DFT results

formula, symmetry, functional, conventional cell volume (Z = 1) [Å³], volume per atom [Å³]
LiLaRu2O6, P4/mmm, PBEsol, 116.5, 11.65